DFT results

Within r²SCAN+rVV10, trigonal Li₂PtBr₆ in P-31m is found to have a nearest neighbours (Pt–Br) of 2.49 Å and a nearest neighbours (Li–Br) of 2.67 Å.
monoclinic K₂NaErCl₆ in P2₁/c was studied in r²SCAN+rVV10, where its nearest neighbours (Er–Cl) equals 2.60 Å, its nearest neighbours (Na–Cl) equals 2.72 Å and its nearest neighbours (K–Cl) equals 3.10 Å.
Within r²SCAN, tetragonal Ca₂Ni₄Ge₃P in P-4m2 is found to have a nearest neighbours (Ni–Ge) of 2.32 Å, a nearest neighbours (Ni–P) of 2.32 Å and a nearest neighbours (Ca–Ge) of 3.10 Å.
rhombohedral Ba₅Sr₂₄ in R3m was studied in r²SCAN, where its nearest neighbours (Sr–Sr) equals 3.99 Å, its nearest neighbours (Ba–Sr) equals 4.23 Å and its nearest neighbours (Ba–Ba) equals 4.70 Å.
triclinic C₁₈H₂₂Cl₄N₆O₄Pt in P-1 was studied in r²SCAN+rVV10, where its nearest neighbours (N–H) equals 1.01 Å, its nearest neighbours (C–H) equals 1.08 Å, its nearest neighbours (O–N) equals 1.23 Å, its nearest neighbours (C–N) equals 1.30 Å, its nearest neighbours (C–C) equals 1.39 Å and its nearest neighbours (Pt–N) equals 2.03 Å.
Within r²SCAN, tetragonal RuPd₃Pt₁₂ in P4/mmm is found to have a nearest neighbours (Pt–Pt) of 2.75 Å, a nearest neighbours (Ru–Pt) of 2.75 Å and a nearest neighbours (Pd–Pt) of 2.78 Å.
Within r²SCAN, tetragonal PdPt₄InGe in P4/mmm is found to have a nearest neighbours (Pt–Ge) of 2.51 Å and a nearest neighbours (Pd–In) of 2.82 Å.
Within r²SCAN+U, monoclinic TlNpVO₆ in C2 is found to have a nearest neighbours (V–O) of 1.70 Å, a nearest neighbours (Np–O) of 1.77 Å and a nearest neighbours (Tl–O) of 2.84 Å.
Within r²SCAN, monoclinic Pd₄Cu₅As in C2/m is found to have a nearest neighbours (Pd–As) of 2.48 Å, a nearest neighbours (Cu–Cu) of 2.52 Å and a nearest neighbours (Pd–Cu) of 2.55 Å.
triclinic silicon(IV) oxide (SiO₂) in P-1 was studied in r²SCAN, where its nearest neighbours (Si–O) equals 1.60 Å.
Rb3Co2H9 in P63/mmc was studied in r²SCAN, where its nearest neighbours (Co–H) equals 1.50 Å and its nearest neighbours (Rb–H) equals 2.92 Å.
Within r²SCAN, hexagonal MgIr₆P₄ in P-6m2 is found to have a nearest neighbours (Ir–P) of 2.28 Å and a nearest neighbours (Mg–P) of 2.90 Å.
triclinic C₂₂H₂₄Cd₂N₆O₁₄ in P-1 was studied in r²SCAN+rVV10, where its nearest neighbours (H–O) equals 0.97 Å, its nearest neighbours (H–C) equals 1.08 Å, its nearest neighbours (C–O) equals 1.25 Å, its nearest neighbours (N–C) equals 1.32 Å, its nearest neighbours (C–C) equals 1.39 Å and its nearest neighbours (Cd–O) equals 2.27 Å.
Within r²SCAN, monoclinic Ca₂Rh₂In₃Sn in Cm is found to have a nearest neighbours (Rh–Sn) of 2.71 Å, a nearest neighbours (Rh–In) of 2.74 Å and a nearest neighbours (Ca–Rh) of 2.91 Å.
Within r²SCAN+rVV10, monoclinic vanadia (V₂O₅) in C2/m is found to have a nearest neighbours (V–O) of 1.58 Å.
tetragonal Mg₂Ir₅ZnSi₂ in P4/mbm was studied in r²SCAN, where its nearest neighbours (Ir–Si) equals 2.33 Å, its nearest neighbours (Ir–Zn) equals 2.61 Å and its nearest neighbours (Mg–Si) equals 2.68 Å.
Within r²SCAN, orthorhombic NbVMo₁₄ in Cmmm is found to have a nearest neighbours (Mo–Mo) of 2.71 Å, a nearest neighbours (Nb–Mo) of 2.73 Å and a nearest neighbours (V–Mo) of 2.73 Å.
orthorhombic Mo₂NiPd₆ in Fmmm was studied in r²SCAN, where its nearest neighbours (Ni–Pd) equals 2.68 Å and its nearest neighbours (Mo–Mo) equals 2.69 Å.
Within r²SCAN+rVV10, Ba2UNpS6 in P21/c is found to have a nearest neighbours (U–S) of 2.61 Å, a nearest neighbours (Np–S) of 2.73 Å and a nearest neighbours (Ba–S) of 3.14 Å.
Pa3UO8 in R-3m was studied in r²SCAN, where its nearest neighbours (Pa–O) equals 2.27 Å and its nearest neighbours (U–O) equals 2.40 Å.
trigonal ScTiBe₂Si₂ in P-3m1 was studied in r²SCAN, where its nearest neighbours (Be–Si) equals 2.14 Å, its nearest neighbours (Ti–Be) equals 2.65 Å and its nearest neighbours (Sc–Si) equals 2.81 Å.
monoclinic Tl₂NpI₂Br₄ in C2/m was studied in r²SCAN+rVV10, where its nearest neighbours (Np–Br) equals 2.75 Å, its nearest neighbours (Np–I) equals 2.99 Å and its nearest neighbours (Tl–Br) equals 3.38 Å.
Within r²SCAN, monoclinic Ca₃ReO₆ in P2₁/c is found to have a nearest neighbours (Re–O) of 1.87 Å and a nearest neighbours (Ca–O) of 2.29 Å.
BaCl2·2H2O in P21/c was studied in r²SCAN, where its nearest neighbours (O–H) equals 0.97 Å, its nearest neighbours (H–Cl) equals 2.14 Å and its nearest neighbours (Ba–O) equals 2.84 Å.
Within r²SCAN+rVV10, trigonal La₃Te₂S in P-3m1 is found to have a nearest neighbours (La–S) of 2.96 Å and a nearest neighbours (La–Te) of 3.21 Å.
Within r²SCAN, tetragonal Li₂PtH₄ in I4/mmm is found to have a nearest neighbours (Pt–H) of 1.64 Å and a nearest neighbours (Li–H) of 2.22 Å.
Within r²SCAN, orthorhombic BaCuO₂Cl in Cmcm is found to have a nearest neighbours (Cu–O) of 1.82 Å, a nearest neighbours (Ba–O) of 2.73 Å and a nearest neighbours (Ba–Cl) of 3.18 Å.
trigonal Ti₃NbGe₂C₂ in P3m1 was studied in r²SCAN, where its nearest neighbours (Ti–C) equals 2.12 Å, its nearest neighbours (Nb–C) equals 2.20 Å and its nearest neighbours (Ti–Ge) equals 2.72 Å.
tetragonal Ca₂Rh₄GeSb₃ in P-4m2 was studied in r²SCAN, where its nearest neighbours (Rh–Ge) equals 2.55 Å, its nearest neighbours (Rh–Sb) equals 2.55 Å and its nearest neighbours (Ca–Rh) equals 3.32 Å.
hexagonal ZrPtIn in P-62m was studied in r²SCAN, where its nearest neighbours (Pt–In) equals 2.71 Å and its nearest neighbours (Zr–Pt) equals 2.93 Å.
triclinic ZnNi₉O₁₀ in P-1 was studied in r²SCAN+U, where its nearest neighbours (Ni–O) equals 2.08 Å and its nearest neighbours (Zn–O) equals 2.11 Å.
Within r²SCAN, tetragonal Ba₂MgAg₃As₄ in P-4m2 is found to have a nearest neighbours (Ag–As) of 2.67 Å, a nearest neighbours (Mg–As) of 2.76 Å and a nearest neighbours (Ba–Ag) of 3.52 Å.